{"formula": "ScSbSeTe2", "sg": "R3m, No. 160", "case": "nanosheet, layer number N = 1", "xc": "PBE+D3(BJ)", "cleavage energy Ecl [J/m²]": 0.59}
{"formula": "MoSnS4", "sg": "Cm, No. 8", "case": "nanosheet, 2L", "xc": "PBE+D3(BJ)", "cleavage energy Ecl [J/m²]": 0.48}